| Formula | Space group | Theory | Remark | Result |
|---|---|---|---|---|
| AlNa₃As₂ | Ibam, no. 72 | vdW-DF3-opt2 | - | volume of the conventional unit cell (Z = 4) 573.8 Å³ |
| PtNaSb | P2₁3, no. 198 | DFT (r2SCAN) | - | volume of the conventional unit cell (12 atoms) 311.0 Å³; volume per atom 25.92 Å³ |
| TaVSe₄ | Cmmm, no. 65 | DFT-PBE | - | volume of the conventional unit cell 274.3 Å³; number of formula units Z 2 |
| GeC | R-3m | MACE-MPA-0 (machine-learned potential) | - | volume of the conventional unit cell (hexagonal axes) 154.3 Å³; number of atoms in the cell 12; volume per atom 12.86 Å³ |
| nickel(II) tellurite (NiTeO₃) | Pnma, no. 62 | r2SCAN+U+rVV10 | - | volume of the conventional unit cell (20 atoms) 231.0 Å³; volume per atom 11.55 Å³ |
| Rb₃KCl₄F₄ | Amm2, no. 38 | DFT (r2SCAN) | - | volume of the conventional unit cell 577.8 Å³; number of formula units Z 2 |
| Al₃GaNAs₃ | P3m1, no. 156 | MS1 | - | volume of the conventional unit cell 157.6 Å³; number of formula units Z 1; volume per atom 19.70 Å³ |
| RuYSi | P4/nmm, no. 129 | BEEF-vdW | - | volume of the conventional unit cell (Z = 2) 115.6 Å³ |
| WTiZrSi₆ | P2, no. 3 | DFT-PBEsol | - | volume of the conventional unit cell 129.3 Å³; number of formula units Z 1 |
| Zn₂CdNi₂Se₅ | I-4m2, no. 119 | DFT (r2SCAN) | - | volume of the conventional unit cell (Z = 2) 439.7 Å³ |
| TiTeSe₄ | Imma, no. 74 | r2SCAN+rVV10 | - | volume of the conventional unit cell (Z = 4) 618.0 Å³ |
| TaBaO₃ | Pm-3m, no. 221 | DFT (r2SCAN) | - | volume of the conventional unit cell (5 atoms) 68.70 Å³ |
| BAl₂Sb₂As | P3m1, no. 156 | HSE12s | - | volume of the conventional unit cell 285.6 Å³; number of formula units Z 2 |
| TiZrNb₂Si₄ | Pm, no. 6 | SevenNet-0 (machine-learned potential) | - | volume of the conventional unit cell (8 atoms) 127.6 Å³ |
| Rh₂FeS₄ | P-1, no. 2 | DFT-PBEsol | - | volume of the conventional unit cell 102.4 Å³; number of atoms in the cell 7 |
| Ni₂Ir | I4/mmm, no. 139 | DFT-PBEsol | - | volume of the conventional unit cell (6 atoms) 70.29 Å³ |
| Zn₂Cd₃STe₄ | R3m, no. 160 | r2SCAN+rVV10 | - | volume of the conventional unit cell (hexagonal axes, 30 atoms) 902.4 Å³; volume per atom 30.08 Å³ |
| Nb4CoP | P4/mcc | DFT-PBE | - | volume of the conventional unit cell 190.2 Å³; number of formula units Z 2 |
| Pd3Cu2Au4Sn | Pmmm | r2SCAN+rVV10 | - | volume of the conventional unit cell 310.0 Å³; number of formula units Z 2 |
| copper antimony disulphide (CuSbS₂) | C2/c, no. 15 | PET-OMAD-S (machine-learned potential) | - | volume of the conventional unit cell (32 atoms) 637.7 Å³ |
| zirconium orthogermanate (ZrGeO₄) | I4₁/amd, no. 141 | DFT-PBEsol | - | volume of the conventional unit cell 281.7 Å³; number of formula units Z 4 |
| GaPtThGe₂ | I4mm, no. 107 | r2SCAN+rVV10 | - | volume of the conventional unit cell 194.3 Å³; number of atoms in the cell 10 |
| Al₃Ru | Cmcm, no. 63 | DFT (r2SCAN) | - | volume of the conventional unit cell 239.4 Å³; number of formula units Z 4 |
| Ge2TiZrO6 | P4/mmm | SevenNet-l3i5 (machine-learned potential) | - | volume of the conventional unit cell (10 atoms) 128.4 Å³ |
| W₂KO₆ | P4/m, no. 83 | DFT (r2SCAN) | - | volume of the conventional unit cell 581.4 Å³; number of atoms in the cell 45; volume per atom 12.92 Å³ |
| K6SO5 | P31m | DFT (LDA) | - | volume of the conventional unit cell 219.3 Å³; number of atoms in the cell 12 |
| CSi₉ | Imm2, no. 44 | PET-OMAD-S (machine-learned potential) | - | volume of the conventional unit cell 352.9 Å³; number of atoms in the cell 20; volume per atom 17.64 Å³ |
| IrO2 | P42/mnm | SCAN | - | volume of the conventional unit cell (6 atoms) 63.57 Å³ |
| cotunnite-type plumbous bromide | - | PET-OMat (a learned potential that was trained on PBE), at its own relaxed structure and not DFT's | in space group Cmce | volume of the conventional unit cell (12 atoms) 502.8 Å³; volume per atom 41.90 Å³ |
| TiW2Cu | P4/nmm | DFT-PBE | - | volume of the conventional unit cell 121.2 Å³; number of formula units Z 2 |
| La5IrPb3 | P63/mcm | DFT (r2SCAN) | - | volume of the conventional unit cell 590.9 Å³; number of formula units Z 2 |
| In2AlSb3 | P3m1 | vdW-DF2 | - | volume of the conventional unit cell (6 atoms) 227.9 Å³; volume per atom 37.98 Å³ |